Calculated properties

Within r²SCAN+rVV10, CdSb2 (P41212) is found to have a maximum directional lattice thermal conductivity at 300 K from the Boltzmann transport equation with r2SCAN of 2.72 W m⁻¹ K⁻¹.